Simulation summary

Task: estimate the r2SCAN meta-GGA result for NbMo7 (Fm-3m).
Answer: unit-cell volume (32 atoms) 516.8 Å³

Q: What does revPBE0 give for Cs2Ga2Bi2O (C2/m)?
A: The unit-cell volume (Z = 2) is 475.5 Å³ and the volume per atom is 33.97 Å³.

Task: estimate the r2SCAN meta-GGA result for ordered Ta0.8Nb0.2N (P-6m2).
Answer: volume of the conventional unit cell (10 atoms) 107.9 Å³ and volume per atom 10.79 Å³

Task: estimate the HSE06 hybrid DFT result for InGeBi (Cm).
Answer: conventional cell volume (Z = 2) 154.9 Å³

Q: What does r²SCANh give for GeWO5 (P-1)?
A: The unit cell volume (14 atoms) is 145.2 Å³.

Task: estimate the r2SCAN meta-GGA result for Sm2Bi (P-62m).
Answer: cell volume 283.4 Å³ and number of atoms in the cell 9

Task: estimate the DFT-LDA result for SrTlO6Br (P312).
Answer: cell volume (Z = 1) 126.4 Å³

Q: What does r2SCAN meta-GGA give for LuYN2 (R-3m)?
A: The volume of the unit cell (hexagonal axes) is 167.6 Å³ and the number of atoms in the cell is 12.

Q: What does PET-MAD-S 1.6 (machine-learned potential) give for Sr2Pd3CdBi4 (P-4m2)?
A: The unit-cell volume (Z = 1) is 265.2 Å³ and the volume per atom is 26.52 Å³.

Q: What does PET-OMat-S (machine-learned potential) give for CoPS (cobalt phosphosulfide) (Pmn21)?
A: The unit-cell volume (Z = 2) is 81.57 Å³ and the volume per atom is 13.59 Å³.

Q: What does DFT-LDA give for In2PAs (Pmm2)?
A: The cell volume is 316.5 Å³, the number of formula units Z is 3 and the volume per atom is 26.38 Å³.

Q: What does r2SCAN meta-GGA give for LiLuMg2Cd4Te8 (P3m1)?
A: The cell volume V (16 atoms) is 544.0 Å³.